Computed values

Q: What does DFT-r2SCAN give for Zr₆InGa [Pm-3]?
A: The plasma frequency is 3.60 eV, the rms band velocity at the Fermi level is 3.17 ×10⁵ m/s and the electrical resistivity times electron MFP is 13.7 ×10⁻¹⁶ Ω m².